DFT results

HSE06 gives tetragonal SiS2 (I-42d) a calculated lowest direct band-gap energy E_dir of 4.413 eV. r2SCAN predicts that YSi3 (I4/mmm) has a single-crystal elastic constant C11 of 150 GPa, a single-crystal elastic constant C12 of 63.7 GPa, a single-crystal elastic constant C13 of 56.6 GPa, a single-crystal elastic constant C33 of 182 GPa, a single-crystal elastic constant C44 of 54.0 GPa and a single-crystal elastic constant C66 of 50.8 GPa. r2SCAN predicts that a neutral vacant La site (Va_La) in hexagonal LaBr3 (periodic cell with 24 atoms) has an average outward breathing displacement of the defect's nearest neighbours of 0.074 angstrom and a largest atomic shift in the host crystal of 0.212 angstrom. r²SCAN+rVV10 gives rhombohedral As4Te3 (R-3m) a per-atom electron population of the occupied As(4s) states of 1.9, an occupied As 4s band center relative to the Fermi level of -11.18 eV, a per-atom electron population of the occupied As(4p) states of 3.1, an occupied As 4p band center relative to the Fermi level of -4.31 eV, a per-atom electron population of the occupied Te(5s) states of 1.9 and an occupied Te 5s band center relative to the Fermi level of -11.66 eV. r²SCAN with HSE06 band edges gives F on Se's site in Y2Hf2O5Se2 (I4/mmm) (in the growth that favours it most) a defect formation energy at mid-gap of 0.48 eV. r2SCAN predicts that tetragonal BaIrAgGa2 (P4/mmm) has a bulk modulus K of 80 GPa. r2SCAN predicts that orthorhombic Cs2ZnH4 (Pnma) has a mean force-constant self-term for Cs of 26 N/m, a mean force-constant self-term for Zn of 166 N/m and a mean force-constant self-term for H of 56 N/m. HSE06 gives orthorhombic MgHf2O5 (Cmcm) a calculated Eg^dir of 6.46 eV.